* Zr2AgAl in P4/mmm: DFT (PBEsol) B0 114 GPa